DFT results

- BeCN₂ [Pnma, #62]: r²SCAN unit cell volume (Z = 4) 151.2 Å³
- MgCoO₃ [R3̄, #148]: SevenNet-0 (machine-learned potential) unit-cell volume (hexagonal axes) 290.4 Å³, number of formula units Z 6, volume per atom 9.681 Å³
- HfNbCu [P4/nmm, #129]: GGA-PBEsol cell volume (6 atoms) 100.3 Å³, volume per atom 16.71 Å³
- CoNiAs [F-43m]: MS-B86bl volume of the unit cell (12 atoms) 154.2 Å³
- Mn₅FeCo₆ [Cmmm, #65]: r²SCAN unit cell volume (24 atoms) 275.0 Å³, volume per atom 11.46 Å³
- In₄N₂PAs [I4̄2m, #121]: PET-OMat-S (machine-learned potential) conventional cell volume 343.5 Å³, number of atoms in the cell 16
- Li2BeZnAs2 [P-4m2]: r²SCAN volume of the unit cell 96.06 Å³, number of formula units Z 1
- LiHf₂RuBi₂ [P4/mmm, #123]: r²SCAN volume of the unit cell (Z = 1) 130.9 Å³, volume per atom 21.81 Å³
- GaHfNbO6 [Pna21]: HSE06 cell volume V 397.4 Å³, number of formula units Z 4
- face-centered cubic iridium: GGA-PBE unit cell volume (4 atoms) 57.91 Å³
- CsB5O8 [Pnma]: r²SCAN unit-cell volume 640.1 Å³, number of atoms in the cell 56
- Cd₄Zn₂Te₃S₃ [C2, #5]: PET-MAD-S 1.6+D3(BJ) (machine-learned potential) unit cell volume 655.0 Å³, number of atoms in the cell 24
- InGa₂As₃ [C222₁, #20]: MACE-MPA-0+D3(BJ) (machine-learned potential) volume of the unit cell 595.0 Å³, number of formula units Z 4
- triclinic copper tungstate: r²SCAN (remark: in a magnetic state that probably isn't this functional's lowest, since another run in it finds one of lower formation energy) unit cell volume 133.9 Å³, number of formula units Z 2
- InAl2P3 [Pmm2]: MACE-MPA-0 (machine-learned potential) unit cell volume 270.5 Å³, number of formula units Z 2
- SrGaAlTe₂S₂ [Pnc2, #30]: PET-MAD-S 1.6 (machine-learned potential) unit cell volume 404.5 Å³, number of formula units Z 2, volume per atom 28.90 Å³
- ZrTaGe₂ [Pmmm, #47]: GGA-PBE unit-cell volume (4 atoms) 72.55 Å³
- BaGaAs [P3m1, #156]: GGA-PBEsol conventional cell volume (3 atoms) 82.63 Å³, volume per atom 27.54 Å³
- K₁₀NaLa₉H₂O₁₈ [C2/m, #12]: r²SCAN cell volume V 2974 Å³, number of formula units Z 4
- GeSi3 [Fmm2]: GFN1-xTB (tight binding) volume of the conventional unit cell (16 atoms) 379.2 Å³, volume per atom 23.70 Å³
- Ge₂BiSbTe₅ [Cm, #8]: MACE-MPA-0 (machine-learned potential) unit cell volume (18 atoms) 596.8 Å³
- thallium chloride (TlCl) [Fm3̄m, #225]: r2SCANh cell volume 267.8 Å³, number of formula units Z 4
- V₂Mo₂Ge₃Si₅ [Amm2, #38]: optB88-vdW unit cell volume 342.5 Å³, number of formula units Z 2
- NaSr₂PuTe₄ [P2/m, #10]: r2SCAN+rVV10 volume of the unit cell 276.2 Å³, number of formula units Z 1
- Ag₃Au₃Ge₁₀P₁₂ [R3m, #160]: r2SCAN+rVV10 volume of the conventional unit cell (hexagonal axes, 84 atoms) 1633 Å³
- Ag₅Zn₃ [Cmmm, #65]: r²SCAN volume of the unit cell 256.9 Å³, number of atoms in the cell 16
- YOBr [P4/nmm]: SevenNet-0+D3(BJ) (machine-learned potential) cell volume V (Z = 2) 119.3 Å³, volume per atom 19.89 Å³
- CoSn(BO₃)₂ [R3̄, #148]: r2SCAN+rVV10 unit-cell volume (hexagonal axes, Z = 3) 285.6 Å³
- TiZrN2 [C2/m]: PET-OMAD-S (machine-learned potential) volume of the unit cell (24 atoms) 253.6 Å³
- AgCuO₃ [Cc, #9]: r²SCAN cell volume V (20 atoms) 222.6 Å³
- Sc₄Bi₃ [I4̄3d, #220]: r2SCAN+rVV10 unit cell volume (Z = 4) 699.2 Å³
- LaMoO4 [C2/c]: r2SCAN+rVV10 cell volume 326.4 Å³, number of formula units Z 4